Simulation summary

| Formula | Space group | Theory | Result |
|---|---|---|---|
| TiRhGa | P63/mmc | r²SCAN | electric field gradient V_zz at Ti 0.50 ×10²¹ V/m²; Ti quadrupolar asymmetry parameter η_Q 0.02; absolute value of eQV_zz/h at the titanium nucleus 3.00 MHz; highest NQR transition frequency for Ti 0.642 MHz; electric field gradient V_zz at Rh 8.55 ×10²¹ V/m²; Rh quadrupolar asymmetry parameter η_Q 0.00 |
| CaLaSbTe | R3m, no. 160 | r²SCAN+rVV10 | electric field gradient V_zz at Te -2.43 ×10²¹ V/m²; Te quadrupolar asymmetry parameter η_Q 0.00 |
| Ca2CoIr2 | Immm, no. 71 | r²SCAN | electric field gradient V_zz at Ca -3.66 ×10²¹ V/m²; Ca quadrupolar asymmetry parameter η_Q 0.68; absolute value of eQV_zz/h at the calcium nucleus 3.61 MHz; highest NQR transition frequency for Ca 0.737 MHz; electric field gradient V_zz at Co 1.63 ×10²¹ V/m² |
| V2Ni9Si | P4/mmm, no. 123 | r²SCAN | electric field gradient V_zz at V 1.08 ×10²¹ V/m²; V quadrupolar asymmetry parameter η_Q 0.00; absolute value of eQV_zz/h at the vanadium nucleus 1.35 MHz; highest NQR transition frequency for V 0.290 MHz; electric field gradient V_zz at Si 0.04 ×10²¹ V/m²; Si quadrupolar asymmetry parameter η_Q 0.00 |
| Na3YBr6 | P21/c | r²SCAN+rVV10 | electric field gradient V_zz at Y -1.12 ×10²¹ V/m²; Y quadrupolar asymmetry parameter η_Q 0.46 |
| At2Br | C2 | r²SCAN+rVV10 | electric field gradient V_zz at Br -39.7 ×10²¹ V/m²; Br quadrupolar asymmetry parameter η_Q 0.96; absolute value of eQV_zz/h at the bromine nucleus 296 MHz; highest NQR transition frequency for Br 169 MHz |
| CaLa2TiO6 | R-3 | r²SCAN | electric field gradient V_zz at Ca 3.10 ×10²¹ V/m²; Ca quadrupolar asymmetry parameter η_Q 0.00; absolute value of eQV_zz/h at the calcium nucleus 3.06 MHz; highest NQR transition frequency for Ca 0.655 MHz; electric field gradient V_zz at La 17.5 ×10²¹ V/m²; La quadrupolar asymmetry parameter η_Q 0.00 |
| Ca2AgRh3O8 | R3m, no. 160 | r²SCAN | electric field gradient V_zz at Ag -3.71 ×10²¹ V/m²; Ag quadrupolar asymmetry parameter η_Q 0.33; electric field gradient V_zz at Rh -4.87 ×10²¹ V/m²; Rh quadrupolar asymmetry parameter η_Q 0.12 |
| Ca3Ag4In4 | Immm, no. 71 | r²SCAN | electric field gradient V_zz at In -5.59 ×10²¹ V/m²; In quadrupolar asymmetry parameter η_Q 0.82; absolute value of eQV_zz/h at the indium nucleus 104 MHz; highest NQR transition frequency for In 16.4 MHz |
| TlCrTeO6 | P-31c, no. 163 | r²SCAN | electric field gradient V_zz at Te 4.04 ×10²¹ V/m²; Te quadrupolar asymmetry parameter η_Q 0.01; electric field gradient V_zz at O -10.8 ×10²¹ V/m²; O quadrupolar asymmetry parameter η_Q 0.91; absolute value of eQV_zz/h at the oxygen nucleus 6.67 MHz; highest NQR transition frequency for O 1.79 MHz |
| Sc6AgZn3 | P21/m | r²SCAN | electric field gradient V_zz at Ag 3.82 ×10²¹ V/m²; Ag quadrupolar asymmetry parameter η_Q 0.60 |
| GdTc3O12 | R3c, no. 161 | r²SCAN | electric field gradient V_zz at Gd 11.7 ×10²¹ V/m²; Gd quadrupolar asymmetry parameter η_Q 0.00; absolute value of eQV_zz/h at the gadolinium nucleus 358 MHz; highest NQR transition frequency for Gd 179 MHz; electric field gradient V_zz at Tc -2.66 ×10²¹ V/m²; Tc quadrupolar asymmetry parameter η_Q 0.99 |
| Al2Se3 | Imm2, no. 44 | r²SCAN+rVV10 | electric field gradient V_zz at Al -1.92 ×10²¹ V/m²; Al quadrupolar asymmetry parameter η_Q 0.10; absolute value of eQV_zz/h at the aluminum nucleus 6.79 MHz; highest NQR transition frequency for Al 2.03 MHz |
| LaRuCu | Imma, no. 74 | r²SCAN | electric field gradient V_zz at La 2.77 ×10²¹ V/m²; La quadrupolar asymmetry parameter η_Q 0.17; absolute value of eQV_zz/h at the lanthanum nucleus 13.8 MHz; highest NQR transition frequency for La 2.95 MHz; electric field gradient V_zz at Ru -5.32 ×10²¹ V/m²; Ru quadrupolar asymmetry parameter η_Q 0.37 |
| Li2V3Si3O10 | C2/c, no. 15 | r²SCAN+U | electric field gradient V_zz at Li 0.137 ×10²¹ V/m²; Li quadrupolar asymmetry parameter η_Q 0.89; absolute value of eQV_zz/h at the lithium nucleus 0.133 MHz; highest NQR transition frequency for Li 0.075 MHz |
| MgSO4·11H2O | P-1, no. 2 | r²SCAN+rVV10 | electric field gradient V_zz at S -0.75 ×10²¹ V/m²; S quadrupolar asymmetry parameter η_Q 0.89; absolute value of eQV_zz/h at the sulfur nucleus 1.27 MHz; highest NQR transition frequency for S 0.711 MHz |
| Y2Sc3Ir2 | C2/m | r²SCAN | electric field gradient V_zz at Y 6.87 ×10²¹ V/m² |
| Mg2Pt5ZnB2 | P4/mbm, no. 127 | r²SCAN | electric field gradient V_zz at Mg 0.69 ×10²¹ V/m²; Mg quadrupolar asymmetry parameter η_Q 0.23; absolute value of eQV_zz/h at the magnesium nucleus 3.32 MHz; highest NQR transition frequency for Mg 0.984 MHz; electric field gradient V_zz at Zn 0.03 ×10²¹ V/m²; electric field gradient V_zz at B -0.59 ×10²¹ V/m² |
| AgTa2O6 | P4/mmm, no. 123 | r²SCAN | electric field gradient V_zz at Ag -2.08 ×10²¹ V/m²; Ag quadrupolar asymmetry parameter η_Q 0.00; electric field gradient V_zz at Ta 7.79 ×10²¹ V/m²; Ta quadrupolar asymmetry parameter η_Q 0.00; absolute value of eQV_zz/h at the tantalum nucleus 597 MHz; highest NQR transition frequency for Ta 128 MHz |
| SrAu4Ga2Al | R-3m, no. 166 | r²SCAN | electric field gradient V_zz at Sr -0.52 ×10²¹ V/m²; Sr quadrupolar asymmetry parameter η_Q 0.00; absolute value of eQV_zz/h at the strontium nucleus 3.82 MHz; highest NQR transition frequency for Sr 0.637 MHz; electric field gradient V_zz at Ga 8.55 ×10²¹ V/m²; Ga quadrupolar asymmetry parameter η_Q 0.00 |
| RbH3P2O6 | P-1, no. 2 | r²SCAN | electric field gradient V_zz at Rb 1.30 ×10²¹ V/m²; Rb quadrupolar asymmetry parameter η_Q 0.75; absolute value of eQV_zz/h at the rubidium nucleus 4.19 MHz; highest NQR transition frequency for Rb 2.28 MHz |
| Y2ZrIn | P4/mmm, no. 123 | r²SCAN | electric field gradient V_zz at Y -2.19 ×10²¹ V/m²; Y quadrupolar asymmetry parameter η_Q 0.00; electric field gradient V_zz at Zr 4.63 ×10²¹ V/m²; Zr quadrupolar asymmetry parameter η_Q 0.00; absolute value of eQV_zz/h at the zirconium nucleus 19.7 MHz; highest NQR transition frequency for Zr 5.91 MHz |
| Ba3Fe2TiO9 | P63mc | r²SCAN+U | electric field gradient V_zz at Ti 0.30 ×10²¹ V/m²; Ti quadrupolar asymmetry parameter η_Q 0.00; absolute value of eQV_zz/h at the titanium nucleus 1.78 MHz; highest NQR transition frequency for Ti 0.382 MHz |
| Hf2CTe | P6_3/mmc, no. 194 | r²SCAN | electric field gradient V_zz at Hf 8.08 ×10²¹ V/m²; Hf quadrupolar asymmetry parameter η_Q 0.00; absolute value of eQV_zz/h at the hafnium nucleus 659 MHz; highest NQR transition frequency for Hf 141 MHz; electric field gradient V_zz at C 0.07 ×10²¹ V/m²; C quadrupolar asymmetry parameter η_Q 0.00 |
| CaPtN | P4_2/mmc, no. 131 | r²SCAN | electric field gradient V_zz at Ca -0.57 ×10²¹ V/m²; Ca quadrupolar asymmetry parameter η_Q 0.00; absolute value of eQV_zz/h at the calcium nucleus 0.565 MHz; highest NQR transition frequency for Ca 0.121 MHz; electric field gradient V_zz at N -1.06 ×10²¹ V/m²; N quadrupolar asymmetry parameter η_Q 0.41 |
| Sr2TiSnO6 | Fm-3m, no. 225 | r²SCAN | electric field gradient V_zz at Sr 0.00 ×10²¹ V/m²; electric field gradient V_zz at Ti 0.00 ×10²¹ V/m²; electric field gradient V_zz at Sn 0.00 ×10²¹ V/m²; electric field gradient V_zz at O 5.44 ×10²¹ V/m²; O quadrupolar asymmetry parameter η_Q 0.00; absolute value of eQV_zz/h at the oxygen nucleus 3.37 MHz |
| Sr12Ca3Mg | P4/mmm, no. 123 | r²SCAN | electric field gradient V_zz at Mg 0.47 ×10²¹ V/m²; Mg quadrupolar asymmetry parameter η_Q 0.00; absolute value of eQV_zz/h at the magnesium nucleus 2.28 MHz; highest NQR transition frequency for Mg 0.684 MHz |
| BaCa2As2 | P-3m1, no. 164 | r²SCAN+rVV10 | electric field gradient V_zz at Ba -0.98 ×10²¹ V/m²; Ba quadrupolar asymmetry parameter η_Q 0.00; absolute value of eQV_zz/h at the barium nucleus 5.58 MHz; highest NQR transition frequency for Ba 2.79 MHz; electric field gradient V_zz at Ca 1.23 ×10²¹ V/m²; Ca quadrupolar asymmetry parameter η_Q 0.00 |
| RbYMgTe3 | P2_1/m, no. 11 | r²SCAN+rVV10 | electric field gradient V_zz at Rb -1.02 ×10²¹ V/m²; Rb quadrupolar asymmetry parameter η_Q 0.68; absolute value of eQV_zz/h at the rubidium nucleus 3.28 MHz; highest NQR transition frequency for Rb 1.76 MHz; electric field gradient V_zz at Y 2.43 ×10²¹ V/m²; Y quadrupolar asymmetry parameter η_Q 0.25 |
| Ba2SnGe | P21/m | r²SCAN | electric field gradient V_zz at Sn -20.7 ×10²¹ V/m²; Sn quadrupolar asymmetry parameter η_Q 0.74; electric field gradient V_zz at Ge -11.4 ×10²¹ V/m²; Ge quadrupolar asymmetry parameter η_Q 0.63; absolute value of eQV_zz/h at the germanium nucleus 54.0 MHz; highest NQR transition frequency for Ge 8.71 MHz |
| TiIrPdAl | I-4m2 | r²SCAN | electric field gradient V_zz at Al 0.51 ×10²¹ V/m²; Al quadrupolar asymmetry parameter η_Q 0.00; absolute value of eQV_zz/h at the aluminum nucleus 1.79 MHz; highest NQR transition frequency for Al 0.538 MHz |
| HgSn3SbP | P2_1/m, no. 11 | r²SCAN+rVV10 | electric field gradient V_zz at Sb 1.17 ×10²¹ V/m²; absolute value of eQV_zz/h at the antimony nucleus 15.3 MHz; highest NQR transition frequency for Sb 4.58 MHz; electric field gradient V_zz at P 1.33 ×10²¹ V/m²; P quadrupolar asymmetry parameter η_Q 0.63 |